compound	symmetry	case	functional	result	measured
SrCoIrB2 (strontium cobalt iridium boride)	I-4m2, No. 119	-	r²SCAN	unscreened Drude plasma energy 2.16 eV; minimum unscreened plasma energy over polarizations 1.79 eV; lowest plasmon energy ħω_pl 14.08 eV; α_s (opaque sample) 57 %; T_lum (film thickness 10 nm) 38 %; hyperbolic bandwidth 0.00 eV	-
RhGa2Sn intermetallic	Cmcm, No. 63	-	r²SCAN	D(E_F) 0.29 per eV per atom	-
Zr6Bi2As (zirconium bismuth arsenide)	P31m, No. 157	Hf-for-Zr substitution (Hf_Zr) (11-fold site), 1 of 18 replaced	r²SCAN	lattice constant a 7.747 angstrom; lattice parameter c 3.900 angstrom; average bond length at the dopant site (11 nearest neighbors) 3.208 angstrom; per-atom volume change ΔV/V_0 -0.187 %	-
PbB4O7	Pmn21, No. 31	-	r²SCAN	ε_∞ 3.70; ionic contribution to the dielectric constant 12.4; refractive index n 1.92; linear birefringence 0.008; below-gap reflectance 0.100; electronic polarisability 11.6 Å³ per formula unit	refractive index 1.915 (at 589 nm, lower of two listed indices)
Cs2RbAgCl5 (cesium rubidium silver chloride)	Cmc21, No. 36	-	r²SCAN+rVV10	electric field gradient (EFG) V_zz at rubidium nuclei -4.77 ×10²¹ V/m²; η_Q(Rb) 0.84; Rb quadrupolar coupling constant C_Q (absolute value) 15.4 MHz; frequency of the uppermost Rb NQR line 8.56 MHz	-
Sr3Sb4 (strontium antimonide)	Fdd2, No. 43	-	r²SCAN+rVV10	bulk elastic modulus 34 GPa	-
LaCu2Zn intermetallic	R-3m, No. 166	-	r²SCAN	unscreened Drude plasma energy 5.08 eV; minimum unscreened plasma energy over polarizations 3.22 eV; lowest plasmon energy ħω_pl 11.96 eV; LSPR quality factor −ε′/ε″ (λ = 633 nm) 0.71; α_s (opaque sample) 36 %; T_lum (film thickness 10 nm) 35 %	-
In2GaAlAs4	R3m	-	HSE	calculated E_g^dir 0.79 eV; calculated band gap in the presence of spin-orbit coupling 0.66 eV	-